When Dy2S2Te in I4/mmm is calculated with PET-OMat-S (machine-learned potential), the elastic constant C11 is 71.83 GPa, the elastic constant C12 is 39.06 GPa, the elastic constant C13 is 18.79 GPa, the elastic constant C33 is 82.54 GPa and the elastic constant C44 is -30.76 GPa.
We ran GGA-PBEsol on Ag3H2F in I4/mmm (remark: doubtful: the cell is unstable against strain in DFT) and found that its elastic constant C11 is 57.57 GPa, its elastic constant C12 is 56.18 GPa, its elastic constant C13 is 69.54 GPa, its elastic constant C33 is 218.6 GPa and its elastic constant C44 is -8.03 GPa.